| Compound | Symmetry | Method | Result |
|---|---|---|---|
| Ag14 Al1 Zn1 | Amm2 | r²SCAN | mean Bader charge (Ag) -0.08 e; mean Bader charge (Zn) 0.22 e; mean Bader charge (Al) 0.95 e |
| Cs2 O12 Pa1 W3 | R-3m | r²SCAN | mean Bader charge (Cs) 0.92 e; mean Bader charge (Pa) 2.98 e; mean Bader charge (W) 3.11 e; mean Bader charge (O) -1.18 e |
| Ge1 Nb1 Ru1 | P-62m | r²SCAN | mean Bader charge (Nb) 1.23 e; mean Bader charge (Ru) -0.66 e; mean Bader charge (Ge) -0.57 e |
| C10H8O6Zn | C2/c | r²SCAN+rVV10 | mean Bader charge (Zn) 1.43 e; mean Bader charge (H) 0.07 e; mean Bader charge (C) 0.54 e; mean Bader charge (O) -1.22 e |